DFT results

Within r2SCAN, L12 YPd3 (space group Pm-3m) is found to have a states at the Fermi level of 0.31 per eV per atom.
Within r2SCAN, Ni9Sb2W (space group P4/mmm) is found to have a states at the Fermi level of 0.84 per eV per atom.
Within r2SCAN, LiMgPdSn-type FeGaMnNi is found to have a states at the Fermi level of 0.46 per eV per atom.
As2Au (space group Pnnm) was studied in r2SCAN, where its states at the Fermi level equals 0.42 per eV per atom.
Within r2SCAN, FePd2Pt6 (space group P42/mnm) is found to have a states at the Fermi level of 0.84 per eV per atom.
Within r2SCAN, Ni12Cu2Si7 (space group P-6) is found to have a states at the Fermi level of 0.33 per eV per atom.
Within r2SCAN, C15 CaPd2 (space group Fd-3m) is found to have a states at the Fermi level of 0.55 per eV per atom.
Within r2SCAN, Ni2Pt3Y (space group P6/mmm) is found to have a states at the Fermi level of 0.83 per eV per atom.
Hf2IrPd (space group C2/m) was studied in r2SCAN, where its states at the Fermi level equals 0.65 per eV per atom.
Cu2GaS3 (space group Cc) was studied in r2SCAN, where its states at the Fermi level equals 0.50 per eV per atom.
Ni6RhZn2 (space group C2/m) was studied in r2SCAN, where its states at the Fermi level equals 0.86 per eV per atom.
ordered PtIn0.5Ga0.5 (space group Pmmn) was studied in r2SCAN, where its states at the Fermi level equals 0.27 per eV per atom.
Within r2SCAN, MnRh3V2 (space group Cmmm) is found to have a states at the Fermi level of 0.64 per eV per atom.
Within r2SCAN, Ca2Ir4ZnP3 (space group P-4m2) is found to have a states at the Fermi level of 0.28 per eV per atom.
Hf2TaTe6 (space group C2/m) was studied in r2SCAN+rVV10, where its states at the Fermi level equals 0.38 per eV per atom.
Within r2SCAN, In3Ir2YZr2 (space group Amm2) is found to have a states at the Fermi level of 0.55 per eV per atom.
Within r2SCAN, L10 InMg is found to have a states at the Fermi level of 0.35 per eV per atom.
CaInK2Sb2 (space group Ibam) was studied in r2SCAN+rVV10, where its states at the Fermi level equals 0.22 per eV per atom.
Within r2SCAN, Al7Ga2W2 (space group C2/m) is found to have a states at the Fermi level of 0.28 per eV per atom.
Within r2SCAN, CaLa2Mg6 (space group P6/mmm) is found to have a states at the Fermi level of 0.73 per eV per atom.
Al5Ba4SnSr (space group P-6m2) was studied in r2SCAN, where its states at the Fermi level equals 0.24 per eV per atom.
Within r2SCAN, ordered Zr0.25Ti0.75As0.5P0.5 (space group P3m1) is found to have a states at the Fermi level of 0.36 per eV per atom.
Ba2PdCu3 (space group Fmmm) was studied in r2SCAN, where its states at the Fermi level equals 0.39 per eV per atom.
B2La2N2RhRu (space group P-4m2) was studied in r2SCAN, where its states at the Fermi level equals 0.29 per eV per atom.